DFT results

crystal & symmetry & method & result \\
\hline
Zn$_{2}$VO$_{4}$ & Imma & r2SCAN+U & average partial charge on zinc by Bader partitioning 1.36 e; average partial charge on vanadium by Bader partitioning 2.21 e; average partial charge on oxygen by Bader partitioning -1.24 e \\
FrSb$_{2}$Se$_{4}$ & P$\bar{1}$ & r2SCAN+rVV10 & average partial charge on francium by Bader partitioning 0.80 e; average partial charge on antimony by Bader partitioning 0.96 e; average partial charge on selenium by Bader partitioning -0.68 e \\
Au$_{4}$ZnGa$_{2}$ & R$\bar{3}$m & DFT (r2SCAN) & average partial charge on gold by Bader partitioning -0.52 e; average partial charge on zinc by Bader partitioning 0.65 e; average partial charge on gallium by Bader partitioning 0.72 e \\
fcc holmium & - & DFT (r2SCAN) & average partial charge on holmium by Bader partitioning 0.02 e \\
La$_{6}$CrO$_{12}$ & R$\bar{3}$ & DFT (r2SCAN) & average partial charge on lanthanum by Bader partitioning 2.13 e; average partial charge on chromium by Bader partitioning 2.30 e; average partial charge on oxygen by Bader partitioning -1.25 e \\
Cs2KBO3 & C2 & DFT (r2SCAN) & average partial charge on cesium by Bader partitioning 0.83 e; average partial charge on potassium by Bader partitioning 0.82 e; average partial charge on boron by Bader partitioning 2.36 e; average partial charge on oxygen by Bader partitioning -1.61 e \\
Na$_{2}$CaIrCl$_{8}$ & P2/m & r2SCAN+rVV10 & average partial charge on sodium by Bader partitioning 0.88 e; average partial charge on calcium by Bader partitioning 1.61 e; average partial charge on iridium by Bader partitioning 1.27 e; average partial charge on chlorine by Bader partitioning -0.58 e \\
Rb2Bi2USe6 & C2/m & r2SCAN+rVV10 & average partial charge on rubidium by Bader partitioning 0.81 e; average partial charge on bismuth by Bader partitioning 1.19 e; average partial charge on uranium by Bader partitioning 1.99 e; average partial charge on selenium by Bader partitioning -1.00 e \\